Task: estimate the DD-RSH-CAM result for an interstitial H atom (Hᵢ) in KDyS₂ (R3̄m, no. 166) (remark: 4f levels left out).
Answer: transition level above valence band (+1/-1) 2.65 eV and transition level below conduction band (+1/-1) 1.31 eV